{"compound": "monoclinic NiY2B4O10", "space_group": "P21/c", "system": "for T = 600 K", "method": "r2SCAN+U", "cubic forces at classical thermal displacements percent of harmonic": 15, "four phonon percent of heat carrying phonons scattering": 5, "tunnelling percent of conductivity": 16}
{"compound": "SrCaAg3", "space_group": "Cmcm", "method": "r2SCAN", "colour CIELAB (L*)": 85, "colour CIELAB (a*)": 1, "colour CIELAB (b*)": 1, "colour CIELAB (C*)": 2}
{"compound": "C", "space_group": "Fd-3m", "system": "B on C's site next to a vacancy of C", "method": "HSE06", "remark": "shallow levels aren't counted", "highest stable charge [e]": 1}
{"compound": "TaSi2(10−11) with an Ag(111) overlayer", "method": "r2SCAN+rVV10", "work of separation [J/m²]": 2.36, "work of adhesion (at most twice the metal's surface energy) [J/m²]": 2.36, "contact angle [degrees]": 25, "spacing [Å]": 1.80}
{"compound": "Fm-3m KCl(100)/R-3m Ca2PI(0001) interface, fit 2", "method": "r2SCAN+rVV10", "work of separation [J/m²]": 0.118, "shortest distance across [Å]": 3.45, "interface dipole [eV]": -0.0913}
{"compound": "monoclinic Pd4CrTi", "space_group": "C2/m", "method": "PBEsol", "remark": "not the ground state; without LO-TO splitting", "highest zone-center phonon [cm-1]": 242}
{"compound": "InP/Zn0.25Cd0.25Mg0.5Se (substrate: InP(110))", "method": "HSE06+SOC", "hole barrier from the first layer into the second [eV]": 0.818, "computed first layer's gap [eV]": 1.38, "computed second layer's gap [eV]": 2.56}
{"compound": "Sc3Cu4", "space_group": "I4/mmm", "method": "PBEsol", "elastic constant C13 [GPa]": 73.71, "elastic constant C33 [GPa]": 115.4, "elastic constant C44 [GPa]": 56.20, "largest spin moment on one atom [μB]": 0.197, "Poisson's ratio (Hill average)": 0.312, "longitudinal speed of sound in a polycrystal [km/s]": 5.008}